Computed values

Within DFT (PBEsol), D03 Ni3Sn is found to have a cell volume V (16 atoms) of 199.7 Å³.
Within r²SCAN+rVV10, C2H8Br3CuNO (space group P-1) is found to have a cell volume V of 403.2 Å³ and a number of atoms in the cell of 32.
GeAs2S2Te2 (space group Cm) was studied in MACE-MPA-0 (machine-learned potential), where its cell volume V (28 atoms) equals 814.9 Å³.
Within r2SCAN meta-GGA, Mo (space group Fm-3m) is found to have a cell volume V of 63.62 Å³ and a number of atoms in the cell of 4.
SiPb (space group I-4m2) was studied in r2SCAN meta-GGA, where its cell volume V (Z = 2) equals 97.13 Å³.
Within PET-OMAD-S (machine-learned potential), Al3In2P3Sb2 (space group Cm) is found to have a cell volume V of 511.8 Å³ and a number of formula units Z of 2.
ordered Ta0.375Nb0.625 (space group P4/mmm) was studied in HSE12s+SOC, where its cell volume V equals 143.2 Å³ and its number of atoms in the cell equals 8.
Within HSE06 hybrid DFT, TiCu3In4 (space group P4/mmm) is found to have a cell volume V (Z = 1) of 141.5 Å³.